Calculated properties

HSE06 with spin–orbit coupling gives valence-band holes in rhombohedral Zn5Se4S [R3m] a largest ratio of power factor to scattering time at 300 K with a thermopower of at least 100 μV/K in magnitude of 3.1 ×10¹⁰ W/(m K² s) and a largest ratio of power factor to scattering time at 600 K with a thermopower of at least 100 μV/K in magnitude of 13 ×10¹⁰ W/(m K² s).
r2SCAN predicts that the (001) surface of MnZnGe [P4/nmm] has a work function Φ of 4.60 eV.